Computed values

MnSn5Se6 in C2/m / r2SCAN+rVV10 / bulk modulus: 52 GPa
CuMgScS3 in P21/m / r²SCAN / energy above hull: 109 meV/atom / cohesive energy: 4.53 eV/atom / density: 3.54 g/cm³
Fe2NbIn in #123 / r²SCAN / magnetic moment: 0.00 μB/atom
niobium ditelluride in #194 / r2SCAN+rVV10 / mean Bader charge (Nb): 1.22 e / mean Bader charge (Te): -0.61 e
Gd2Sn2O7 in Fd-3m / r²SCAN / energy above hull: 0.0 meV/atom / cohesive energy: 5.93 eV/atom / density: 7.67 g/cm³ / formation energy with spin-orbit coupling: -2.797 eV/atom
Cu3V4O12 in #8 / r2SCAN+U / log moment slope with log volume: -2.10 / hydrostatic bulk modulus: 159 GPa
SrCu4Sn2 in #140 / Ziman's formula (on r2SCAN's electron-phonon coupling, with PBEsol's spin-orbit correction) / rise of the phonon-limited resistivity with temperature at 300 K in r2SCAN, with any correction for spin-orbit coupling: 0.347 % per K
RbZnMoF6 in #74 / r2SCAN+U / quadrupole coupling size (Zn): 13.7 MHz / highest NQR line (Zn): 4.09 MHz / field gradient Vzz (Mo): 4.84 ×10²¹ V/m² / field gradient's asymmetry (Mo): 0.96 / quadrupole coupling size (Mo): 2.58 MHz / highest NQR line (Mo): 0.686 MHz
CrSnTaO6 in #163 / r2SCAN+U / quadrupole coupling size (O): 4.24 MHz / highest NQR line (O): 1.13 MHz
Ca2MgCo2 in #12 / optB88-vdW / density of states within about 0.4 eV of the Fermi level: 0.873 states/eV per atom / spin polarisation near the Fermi level: -34.17 % / largest spin moment on one atom: 0.870 μB
ZnIrF6 in #148 / r²SCAN / vibrational free energy (50 K): 51 meV/atom / vibrational free energy (100 K): 49 meV/atom / vibrational free energy (200 K): 36 meV/atom / vibrational free energy (298 K): 15 meV/atom / vibrational free energy (600 K): -91 meV/atom / vibrational free energy (1000 K): -287 meV/atom
C16H28N6O18P4Zn2 in P-1 / r2SCAN+rVV10 / elastic constant (C45): -3.5 GPa / elastic constant (C46): 2.8 GPa / elastic constant (C56): -1.1 GPa
BiZn2VO6 in #2, Vac_O, 2i, frac. coords. 0.44 0.62 0.19, growth conditions minimizing the defect's E_form / r2SCAN with HSE06 band edges / formation energy with Fermi level in mid gap: 0.36 eV
CH4O2N2 in #19 / r2SCAN+rVV10 / energy above hull: 133 meV/atom / cohesive energy: 4.23 eV/atom / density: 1.77 g/cm³
Ra2SrF6 in #71 / r2SCAN + SOC / valence spin splitting: 0.00 meV / valence spin splitting coefficient α: 0.00 eV Å / conduction spin splitting: 0.00 meV / conduction spin splitting coefficient α: 0.00 eV Å
Y3TeO7 in #63 / r²SCAN / states at the Fermi level per eV per atom of its element (Y 4d): 0.037 / states at the Fermi level per eV per atom of its element (Te 5s): 0.47 / states at the Fermi level per eV per atom of its element (Te 5p): 0.033 / states at the Fermi level per eV per atom of its element (O 2p): 0.13